First-principles data

V3Ni [Pm-3n] / r2SCAN meta-GGA / unscreened intraband plasma energy 2.52 eV / lowest unscreened intraband plasma energy over electric-field directions 2.41 eV / lowest plasmon excitation energy 10.74 eV / quasi-static Q_LSPR (−ε1/ε2) at 633 nm 0.35 / opaque-surface solar absorptance α_sol 32 % / visible light transmittance of a 10 nm film 13 %
AlCoFeIr [F-43m] / r2SCAN meta-GGA / unscreened intraband plasma energy 5.21 eV / lowest plasmon excitation energy 19.55 eV / opaque-surface solar absorptance α_sol 45 % / visible light transmittance of a 10 nm film 12 % / mean imaginary part of the interband dielectric function from 800 to 2500 nm 11
AgAl4Ba2In3 [P-4m2] / r2SCAN meta-GGA / unscreened intraband plasma energy 3.71 eV / lowest unscreened intraband plasma energy over electric-field directions 2.38 eV / lowest plasmon excitation energy 11.19 eV / opaque-surface solar absorptance α_sol 41 % / visible light transmittance of a 10 nm film 18 % / hyperbolic bandwidth 0.00 eV
IrZr [Cmcm] / r2SCAN meta-GGA / unscreened intraband plasma energy 4.65 eV / lowest unscreened intraband plasma energy over electric-field directions 3.37 eV / lowest plasmon excitation energy 15.37 eV / opaque-surface solar absorptance α_sol 42 % / visible light transmittance of a 10 nm film 19 % / hyperbolic bandwidth 0.00 eV